Computed values

crystal & symmetry & case & functional & remark & result \\
\hline
C5H3I2N & Fmm2 & at 2 gigapascals & AK13 & - & hole mass (harmonic mean over directions) 1.131 m_e \\
MgFeCrO4 & P4_122 & - & r²SCAN+U & - & elastic constant (C11) 290 GPa; elastic constant (C12) 101 GPa; elastic constant (C13) 147 GPa; elastic constant (C33) 249 GPa; elastic constant (C44) 98.3 GPa; elastic constant (C66) 50.8 GPa \\
CaBi2HfO6 & R3 & - & MACE-MPA-0 (machine-learned potential) & - & lowest optical phonon at the zone centre (negative if imaginary) 67.92 cm⁻¹ \\
AgMg2GaS4 & I-42m & - & r2SCAN meta-GGA & - & refractive indices for light polarised (across c) 2.204; refractive indices for light polarised (along c) 2.141 \\
CaLa2Pt4Ge3 & P-4m2 & - & r2SCAN meta-GGA & - & reflectance (450 nm) 44 %; reflectance (550 nm) 38 %; reflectance (633 nm) 44 %; reflectance (650 nm) 44 % \\
Gd5O4(SeO3)2Cl3 & C2/m & - & r2SCAN meta-GGA & - & Neel temperature 3.2 K; mean field temperature 10 K; Curie Weiss temperature -16 K; magnon bandwidth 0.80 meV; fastest magnon speed 0.10 km/s \\
SrAl2O4 & P21 & (100) surface, ending in O over 2 O & r2SCAN meta-GGA & - & outer atoms move out from slab middle (O) -0.33 Å \\
ZnIn2SnAs4 & I-42m & mobile electrons & r²SCAN with spin–orbit coupling & The undoped crystal's own electrons and holes change the coefficient by 10 μV/K or more up to 10¹⁸ per cm³ at 600 K and up to 10¹⁸ at 900 K, and the second set's often at heavier doping and lower temperature too. Those values hang on the gap, and on giving electrons and holes the same relaxation time. r2SCAN usually makes a gap too narrow. HSE06 gives these bands a gap of 0.49 eV & Seebeck coefficient at 300 K (doping 1e+18 per cm³) -77 μV/K; Seebeck coefficient at 300 K (doping 1e+19 per cm³) -34 μV/K \\